Simulation summary

formula, space group, theory, result
CrAl15Sb12As4, R3m, HSEsol, cell volume V (hexagonal axes) 2610 Å³; number of atoms in the cell 96
CdHg2TeSSe, P2_1, GGA-PBEsol, volume of the conventional unit cell (Z = 2) 349.5 Å³; volume per atom 29.13 Å³
Hf2NbO6Br, Pm, r2SCAN+rVV10, conventional cell volume 308.2 Å³; number of formula units Z 2; volume per atom 15.41 Å³
ZnCd3SSe2Te, Amm2, PET-OMat-S+D3(BJ) (machine-learned potential), volume of the conventional unit cell 442.0 Å³; number of atoms in the cell 16; volume per atom 27.63 Å³
Ra2YInO5, P4/nmm, r²SCAN, volume of the unit cell (Z = 2) 321.5 Å³
Li12Fe4SbO3(HPO4)3(PO4)4(OH), P1, r2SCAN+U, unit cell volume (60 atoms) 586.8 Å³
SbSBr, P3m1, rev-vdW-DF2, unit cell volume 84.25 Å³; number of formula units Z 1
Co10TiAl, Imm2, GGA-PBEsol, unit-cell volume (24 atoms) 259.4 Å³; volume per atom 10.81 Å³
Si2HCl5, P2_1/c, r2SCAN+D3(BJ), conventional cell volume (Z = 4) 836.8 Å³; volume per atom 26.15 Å³
LiAuP2, Cm, TM, cell volume (8 atoms) 147.1 Å³
BaMg2Sb2, P-3m1, HSE06, cell volume V (5 atoms) 162.2 Å³; volume per atom 32.44 Å³
TiSi5N8, I-4, PET-OMat-S+D3(BJ) (machine-learned potential), unit cell volume 282.3 Å³; number of formula units Z 2
MnUF6, R-3, r2SCAN+rVV10, "cell volume V (hexagonal axes, 24 atoms) 365.8 Å³; volume per atom 15.24 Å³"
Ti2ZrTa2Si5, R3m, r2SCAN+D3(BJ)-ATM, "volume of the unit cell (hexagonal axes, Z = 3) 511.9 Å³; volume per atom 17.06 Å³"
BaZnIn3, I4mm, vdW-DF2, unit cell volume (Z = 2) 323.6 Å³
Al3GaP3As, P1, PET-OMat-S (machine-learned potential), unit cell volume 172.1 Å³; number of formula units Z 1
Ruddlesden-Popper Sr2ZrO4, I4/mmm, SevenNet-0 (machine-learned potential), unit cell volume 223.6 Å³; number of atoms in the cell 14
Sc5Pt4Ga, P4/mmm, r²SCAN, volume of the conventional unit cell 180.1 Å³; number of atoms in the cell 10
RuBe3Cd4Sn8P16, I-4, r²SCAN, conventional cell volume 1464 Å³; number of formula units Z 2
zinc-blende ZnS, F-43m, r²SCAN, unit cell volume (Z = 4) 156.6 Å³
MgNb2O6, P2/c, SevenNet-0+D3(BJ) (machine-learned potential), unit cell volume 421.5 Å³; number of atoms in the cell 36
MgPb2As2, C2/m, r²SCAN, volume of the unit cell 269.5 Å³; number of atoms in the cell 10
YbFe2O4, R-3m, BLYP, "unit cell volume (hexagonal axes, 21 atoms) 270.3 Å³"
CdHgC4N4Se3S, P1, r²SCAN, unit-cell volume 313.7 Å³; number of formula units Z 1